Computed values

| Crystal | Symmetry | System | Theory | Remark | Result |
|---|---|---|---|---|---|
| Ba3Lu2TcO9 | P-3m1 | - | HSE | - | calculated band gap 1.35 eV |
| BaPdGe2 | R-3m | neutral Ge vacancy (VGe), 52-atom cell, from the pure elements | r2SCAN+SOC | doubtful: it includes the strain energy of another functional's geometry | defect formation energy 1.21 eV |